Calculated properties

compound & space group & case & method & remark & result \\
\hline
VPtS$_{4}$ & No. 164 & - & MACE-MPA-0 (machine-learned potential) & doubtful: it includes the strain energy of another functional's geometry & formation energy -0.53 eV/atom \\
Al$_{2}$Pt$_{4}$MnV & P4mm & +0.75% shear strain between [100] and [001] & r2SCAN meta-GGA & - & computed band gap 0.00 eV \\
Mn$_{2}$Ti$_{2}$O$_{7}$ & No. 12 & - & r²SCAN+U & - & electron mass (at 3° from a) 1.1 m_e; electron mass (along b) 1.8 m_e; electron mass (at 3° from the normal to the ab plane) 6.0 m_e \\
orthorhombic perovskite SrHfO$_{3}$ & No. 62 & lanthanum replacing strontium, in the growth that favours it most & r²SCAN with HSE06 band edges & further charges may be stable & formation energy with Fermi level at valence band top (charge +1) -4.70 eV \\